Computed values

HSE06 gives MoAl₅ (R3̄c) a volume of the unit cell (hexagonal axes, 36 atoms) of 546.9 Å³.